compound	space group	functional	specific heat at constant volume at 298 K [kJ/(kg K)]
ZnC2S2O6F6	R-3, #148	r2SCAN+rVV10	0.740
GeSbF5	P1, #1	r2SCAN+rVV10	0.528
MgMnVP2O8F2	P-1, #2	r2SCAN+U	0.715
Ga2Cs4Se5	P-1, #2	r2SCAN+rVV10	0.249
AlGaMgTe2Se2	C2, #5	r2SCAN+rVV10	0.304
ZrHfON2	I4mm, #107	r²SCAN	0.297
GaLiBr4	P21/c, #14	r2SCAN+rVV10	0.359
V(BF4)2	C2/m	r2SCAN+U+rVV10	0.829
Cd2SeS	I-42d	r2SCAN+rVV10	0.281
Nb2Ca2O7	C2/m, #12	r²SCAN	0.555
AlMgGd3S7	P63, #173	r²SCAN	0.360
Al5O9B	Cmc21, #36	r²SCAN	0.782
Zn2CdMgS4	I-42m, #121	r²SCAN	0.455
CoCaP4O12	C2/c, #15	r2SCAN+U	0.687
La2Cl5	P21/m, #11	r2SCAN+rVV10	0.365
ZnCa3Ge5O14	P321, #150	r²SCAN	0.553